Calculated properties

compound & space group & functional & remark & net moment per formula unit [μB] \\
\hline
AgRh$_3$Ni$_3$Pt$_2$ & Cm & r2SCAN & another spin order may be lower & 6.75 \\
chalcopyrite GaAlAs$_2$ & I$\bar{4}$2d & r²SCAN+rVV10 & - & 0.00 \\
ThIrAu & I4/mmm & PBE & - & 0.00 \\
rock-salt CdS & Fm-3m & HSEsol & - & 0.00 \\
In$_6$AlAs$_7$ & Cm & r²SCAN+rVV10 & - & 0.00 \\
LaCdAsO & P4/nmm & r²SCAN+rVV10 & - & 0.00 \\
wurtzite gallium(III) arsenide & - & r2SCAN & - & 0.00 \\
CsEr2Cl7 & C2 & vdW-DF3-opt2 & 4f moments left out & 0.00 \\
orthorhombic vanadium hafnium molybdenum selenide (V2HfMoSe8) & Cmmm, No. 65 & PBEsol & another spin order may be lower & 2.48 \\
CaLaH$_5$ & R$\bar{3}$m & r2SCAN & - & 0.00 \\
Sb$_8$Se$_3$S$_9$ & P$\bar{1}$ & HSE06+D3 & - & 0.00 \\
B20 iron monosilicide & - & r2SCAN & the magnetic order is undecided & 0.00 \\
KCaI$_3$ (potassium calcium triiodide) & Cmcm & HSE06 & - & 0.00 \\
CaNi & R-3m & r2SCAN & the magnetic order is undecided & 0.1 \\
Y2Co4Si3P & P4mm & HSE06 & - & 1.40 \\
Zr$_2$O$_2$TeS & P4mm & r2SCAN & - & 0.00 \\